Computed values

Crystal	Space group	Functional	Result
MgCdAlGa3O8	R3m, rhombohedral	DFT-PBEsol	volume of the unit cell (hexagonal axes) 452.3 Å³; number of formula units Z 3
Zr3O	P-31c, trigonal	SevenNet-l3i5 (machine-learned potential)	volume of the unit cell (16 atoms) 290.3 Å³
MnIr2	Immm, orthorhombic	DFT-r2SCAN	volume of the unit cell (Z = 2) 82.92 Å³
γ-magnesium orthogermanate	-	SevenNet-0 (machine-learned potential)	volume of the unit cell 582.0 Å³; number of atoms in the cell 56